Simulation summary

SiCN2 (Pmn21) (+2% biaxial strain in the (001) plane) was studied in DFT-PBEsol, where its energy difference ΔE with respect to the unstrained lattice equals 10.11 meV/atom and its average in-plane stress (tensile positive) equals 8.821 GPa. Within DFT-r2SCAN, InAl2N3 (I-4m2) (-3% uniaxial strain along [110]) is found to have an energy difference ΔE with respect to the unstrained lattice of 5.220 meV/atom and a uniaxial stress (tension positive) of -4.346 GPa.